Calculated properties

Compound	Space group	Method	Remark	Second-harmonic coefficient (d31) [pm/V]	Second-harmonic coefficient (d32) [pm/V]	Second-harmonic coefficient (d33) [pm/V]
MgHg2S3	Imm2	DFT (r2SCAN)	signs depend on the cell's orientation	-35.4	35.0	2.32